First-principles data

[LAK] CoCuAl (F-43m, no. 216): cell volume V = 171.3 Å³, number of atoms in the cell = 12, volume per atom = 14.28 Å³
[MS-PBEl] Ta2VMo5 (I4/mmm): unit-cell volume = 252.4 Å³, number of atoms in the cell = 16, volume per atom = 15.78 Å³
[r²SCAN] HgMnGa4S8 (P-4, no. 81): volume of the conventional unit cell (14 atoms) = 313.5 Å³
[r²SCAN] VAl3 (I4/mmm, no. 139): cell volume = 462.7 Å³, number of atoms in the cell = 32
[PBEsol] Zr2W3N5 (P-6m2, no. 187): cell volume = 107.7 Å³, number of atoms in the cell = 10, volume per atom = 10.77 Å³
[PBEsol] Nb3Co (Pm-3n, no. 223): volume of the conventional unit cell = 126.0 Å³, number of atoms in the cell = 8
[r2SCAN+U] Cr2ClF5 (C2, no. 5): unit cell volume (Z = 2) = 215.0 Å³
[r²SCAN] HfNb3 (Immm, no. 71): cell volume V = 151.7 Å³, number of formula units Z = 2
[PBE] CaSrHf2O6 (Amm2): unit cell volume = 271.4 Å³, number of formula units Z = 2
[r2SCAN+rVV10] Mg3As2 (I41/acd): volume of the conventional unit cell (160 atoms) = 3762 Å³
[r²SCAN] LiSrTl2 (Fm-3m): unit cell volume (16 atoms) = 442.7 Å³, volume per atom = 27.67 Å³
[r²SCAN] KLi4NbO5 (P-1, no. 2): unit cell volume = 238.5 Å³, number of formula units Z = 2
[r²SCAN] Sr2WO4F2 (P-1, no. 2): unit-cell volume (18 atoms) = 278.1 Å³, volume per atom = 15.45 Å³
[N12] ZnNi2Ga (Fm-3m, no. 225): cell volume V (16 atoms) = 187.5 Å³
[r2SCAN0] theta-CuAl2 (I4/mcm, no. 140): unit cell volume (Z = 4) = 172.6 Å³
[PBEsol] SrSi2 (R-3m, no. 166): volume of the conventional unit cell (hexagonal axes, Z = 6) = 422.5 Å³
[PBEsol] zinc-blende GaP (F-43m): unit cell volume = 160.9 Å³, number of atoms in the cell = 8
[r2SCAN+D4] SiSeS (P21/c): cell volume V = 303.5 Å³, number of atoms in the cell = 12
[HSE06] MgGaSiN3 (Cc, no. 9): cell volume = 260.2 Å³, number of atoms in the cell = 24, volume per atom = 10.84 Å³
[MEAM (force field)] Fe3Pt (R-3m, no. 166): volume of the unit cell (hexagonal axes) = 152.0 Å³, number of atoms in the cell = 12
[GFN1-xTB (tight binding)] Sn7Si3 (R3m): cell volume (hexagonal axes) = 901.9 Å³, number of formula units Z = 3
[rev-vdW-DF2] BaAl2Te4 (I422, no. 97): cell volume = 499.6 Å³, number of atoms in the cell = 14, volume per atom = 35.69 Å³
[LDA] trigonal Te (P3221): volume of the unit cell (3 atoms) = 93.15 Å³, volume per atom = 31.05 Å³
[PBE] Ba3BiBO3 (P6_3/mmc, no. 194): unit cell volume = 410.6 Å³, number of formula units Z = 2